Task: estimate the DFT-LDA result for MgNbNi<sub>2</sub> (P4/mmm, no. 123).
Answer: unit cell volume (4 atoms) 52.64 Å³

Q: What does r²SCAN give for YZr3N4 (Pm-3m)?
A: The unit-cell volume (Z = 1) is 100.7 Å³ and the volume per atom is 12.59 Å³.

Q: What does PET-OMat-S+D3(BJ) (machine-learned potential) give for C<sub>12</sub>H<sub>10</sub>CuN<sub>12</sub> (P-1, no. 2)?
A: The cell volume V (35 atoms) is 380.5 Å³.

Task: estimate the PET-MAD-S 1.6 (machine-learned potential) result for Ba8SbAs3H4 (I4mm).
Answer: conventional cell volume (32 atoms) 950.2 Å³ and volume per atom 29.69 Å³

Task: estimate the r²SCAN result for ZrVSi (I4/mmm, no. 139).
Answer: volume of the conventional unit cell 196.1 Å³ and number of atoms in the cell 12

Task: estimate the PET-OMat-S (machine-learned potential) result for Y<sub>2</sub>ScZn (P4mm, no. 99).
Answer: volume of the unit cell (4 atoms) 103.3 Å³ and volume per atom 25.81 Å³

Task: estimate the LAK result for CsSbSe<sub>2</sub> (P2<sub>1</sub>/c, no. 14).
Answer: unit cell volume 627.4 Å³ and number of formula units Z 4

Task: estimate the MS0 result for In2AlP2Bi (P-3m1).
Answer: volume of the unit cell (6 atoms) 132.4 Å³ and volume per atom 22.07 Å³

Task: estimate the r2SCAN+rVV10 result for K<sub>4</sub>Pr<sub>2</sub>Se<sub>3</sub>S<sub>4</sub> (P2, no. 3).
Answer: unit cell volume (13 atoms) 373.8 Å³

Task: estimate the HSE result for ordered Ba<sub>0.25</sub>Sr<sub>0.75</sub>O<sub>2</sub> (Imm2, no. 44).
Answer: unit-cell volume 439.4 Å³ and number of atoms in the cell 24

Q: What does GGA-PBE give for YIn2AlN4 (Pmm2)?
A: The unit cell volume (Z = 1) is 100.1 Å³ and the volume per atom is 12.51 Å³.

Task: estimate the r²SCAN result for Sr<sub>3</sub>Au<sub>2</sub>O<sub>4</sub> (P2<sub>1</sub>/c, no. 14).
Answer: unit cell volume (36 atoms) 659.9 Å³